First-principles data

When PbSn2Se3 (Cmc21) is calculated with r2SCAN+rVV10, the cell volume V (Z = 4) is 662.4 Å³. We ran r2SCAN on Lu2Si2O7 (C2/m) and found that its cell volume V is 275.8 Å³, its number of atoms in the cell is 22 and its volume per atom is 12.54 Å³.